Simulation summary

With r²SCAN, we obtain for Pd5CdAs (palladium cadmium arsenide) (No. 123) a distance between the nearest palladium and arsenic atoms of 2.49 Å and a distance between the nearest palladium and cadmium atoms of 2.83 Å. With HSE, we obtain for indium substituting for gallium (site 1 of 3) in Sr2Au3Ga4Sb (strontium gold gallium antimonide) (No. 21) (substitution level 1/12) (remark: doubtful: it includes the strain energy of another functional's geometry) an energy of substitution of 0.09 eV. With SCAN, we obtain for BeHg3S4 (beryllium mercury sulfide) (No. 215) a formation energy of -0.40 eV atom⁻¹. Calculations on CH4LiO3P (No. 14) with r2SCAN+rVV10 yield an electric field gradient Vzz at Li of 0.103 ×10²¹ V/m², a ηQ(Li) of 0.29, a Li quadrupolar coupling magnitude of 0.100 MHz, a highest pure quadrupole resonance frequency of lithium of 0.051 MHz, an electric field gradient Vzz at C of -0.35 ×10²¹ V/m² and a ηQ(C) of 0.10. Calculations on ZnIn2Te4 (P-42m) with r2SCAN+rVV10 and r2SCAN yield a dimensionless Fröhlich hole–phonon coupling constant of 0.569, a hole-polaron binding energy Eb of 11 meV, a polaron mass for holes of 0.56 m₀ and an average LO phonon energy of 20 meV. With SOGGA, we obtain for InHgBi2Sb2 (Pm) a mean atomic volume of 28.7 Å³/atom. With r²SCAN, we obtain for the (-112) surface of NaTbP2S6 (P-1) (ending in half a plane of S over half a plane of S and S) a surface energy γ of 0.28 J/m^2. Calculations on Pr4O4Se3 (Amm2) with r²SCAN (remark: 4f levels left out) yield an energy above the ground-state hull of 0.0 meV per atom and a ρ_calc of 6.32 g cm⁻³. In the lab, Pr4O4Se3 (phase not stated) shows a density of 6.42 g/cm³ (directly measured density). With GGA-PBEsol, we obtain for Rb4SeTe (R-3m) a mean atomic volume of 45.8 Å³/atom. Calculations on Nb2CuAl (I4/mmm) with PET-OMAD-S (machine-learned potential) (remark: doubtful: it relaxed to a cell whose proportions differ from the given one's by over 8%) yield a mean atomic volume of 15.5 Å³/atom. With r²SCAN, we obtain for ScCoNi2C (scandium cobalt nickel carbide) (No. 123) a L* (CIELAB colour) of 72, a colour parameter a* of 1, a CIE 1976 b* coordinate of 2 and a chroma in the CIE L*a*b* colour space of 2. Calculations on AgScS2 (silver scandium sulfide) (No. 5) with HSE yield a calculated Eg (direct) of 2.79 eV and a calculated band gap in the presence of spin-orbit coupling of 1.91 eV.